| crystal | symmetry | system | functional | remark | result |
|---|---|---|---|---|---|
| La2Pd4GeAs3 | C222 | P_As (5-fold site), 1/9 substitution | PET-OMat-S (machine-learned potential) | - | substitutional energy -0.23 eV |
| TlCdRhCl6 | P312 | - | DFT-r2SCAN | without LO-TO splitting | maximum zone-center phonon frequency (no LO-TO splitting) 309 cm-1 |
| zinc blende aluminium nitride | - | (110) surface plane | DFT-r2SCAN | - | specific surface energy 2.52 J/m^2 |
| high-temperature La2WO6 | - | La_i | r²SCAN with HSE06 band edges | further charges may be stable | PL band width W(300 K) for hole capture by the +2 state 0.65 eV |
| non-crystalline 26.6La2O3·17.3Sc2O3·33.1TiO2·23ZrO2 | - | - | r²SCAN+rVV10 | a learned potential made the glass | harmonic heat capacity at 100 K 0.189 kJ/(kg K); harmonic heat capacity at 150 K 0.290 kJ/(kg K); harmonic heat capacity at 200 K 0.365 kJ/(kg K); harmonic heat capacity at 250 K 0.419 kJ/(kg K); harmonic heat capacity at 300 K 0.457 kJ/(kg K); harmonic heat capacity at 400 K 0.505 kJ/(kg K) |
| rock salt strontium polonide | - | - | a model fitted to full electron-phonon transport (PBEsol, on bands fitted to HSE06's, with spin-orbit coupling) | - | optimised power factor S²σ for hole doping (directional mean, model calibrated on full matrix elements) 7.8 μW/(cm K²) |
| Bi2Cu2O2TeS | P4mm | - | DFT-r2SCAN | - | splitting of the top two valence bands 0.49 eV |
| Rb2MnF5 | P4/mmm | - | r²SCAN + spin-orbit coupling | - | Mn orbital moment for magnetization along the c axis -0.026 μB |
| Rb2FeTe3O12 | R-3m | - | DFT-r2SCAN | - | DOS effective mass md* of the conduction band 1.6 m_e; effective density of states in the conduction band at 300 K 4.9e+19 cm^-3; energy separation to the next conduction band of the same spin 0.80 eV; mh* 4.5 m_e; m*_DOS,h 7.6 m_e; hole effective density of states (Nv) at 300 K 5.3e+20 cm^-3 |
| K2TlCuCl6 | I4/m | - | r²SCAN+rVV10 | - | DOS at EF with SOC 0.12 per eV per atom |
| SrSbS2F | P-1 | - | r²SCAN+rVV10 | - | elastic stiffness C11 91.9 GPa; elastic stiffness C12 12.2 GPa; elastic stiffness C13 20.8 GPa; elastic stiffness C22 71.3 GPa; elastic stiffness C23 19.0 GPa; elastic stiffness C33 43.8 GPa |
| LaNiBi2 | P4/nmm | - | DFT-r2SCAN | - | volumetric mass density 9.698 g/cc; nearest-neighbor distance averaged over all atoms 2.949 angstrom; lattice parameter a 4.585 angstrom; c lattice constant 10.03 angstrom; mean first-shell distance at the Bi site 3.139 angstrom |